crystal & space group & theory & remark & result \\
\hline
monoclinic Pt$_{2}$MoS$_{6}$ & C2/m & vdW-DF-C09 & another spin order may be lower & total magnetic moment per formula unit 1.53 μB \\
orthorhombic Nb$_{2}$TaN$_{5}$ & Cmc2$_{1}$ & DFT (r2SCAN) & - & net moment per formula unit 0.00 μB \\
rhombohedral Ni$_{3}$TeO$_{6}$ & R3 & revPBE+D3 & D3 may have made this false & total spin moment 2.0 μB/formula unit \\
monoclinic TaSiN$_{3}$ & Cc & DFT (r2SCAN) & - & total spin moment 0.00 μB per formula unit \\
monoclinic Ni$_{2}$Co$_{7}$Ir & C2/m & hybrid DFT (HSE06) & - & net moment 16.01 μB/formula unit \\
tetragonal CdLi$_{2}$GeSe$_{4}$ & I$\bar{4}$ & HSEsol & - & total spin moment per formula unit 0.00 μB \\
tetragonal GaSiO$_{3}$ & I4$_{1}$/a & DFT (r2SCAN) & - & net moment per formula unit 0.00 μB \\
monoclinic In$_{2}$Nb$_{5}$ & C2/m & r2SCAN+rVV10 & - & net moment 0.00 μB per formula unit \\
VHfS2Se2 & C2/m & hybrid DFT (HSE06) & another spin order may be lower & total magnetic moment per formula unit 1.12 μB \\
tetragonal TaTiO$_{4}$ & I4$_{1}$md & DFT (r2SCAN) & other calculations of this phase find no net moment & magnetic moment 1.00 μB per formula unit \\
Mo3Co3Pt2 & Pmm2 & DFT (r2SCAN) & another spin order may be lower & total spin moment 5.53 μB/formula unit \\
Nd2CuO4 & #139 & DFT (r2SCAN) & other calculations of this phase find no net moment & net moment 5.78 μB/formula unit \\
triclinic ZrGaBiO$_{5}$ & P$\bar{1}$ & r2SCAN+rVV10 & - & net magnetic moment per formula unit 0.00 μB \\
rhombohedral SnAg$_{17}$Pt$_{9}$ & R3m & DFT (r2SCAN) & - & magnetic moment 0.00 μB/formula unit \\
tetragonal CdFe$_{2}$Y$_{3}$ & P4/mmm & TASK & another spin order may be lower & total spin moment 3.73 μB per formula unit \\
tetragonal Zr$_{2}$GeSiSbTe & P$\bar{4}$m2 & DFT (r2SCAN) & - & net magnetic moment per formula unit 0.00 μB \\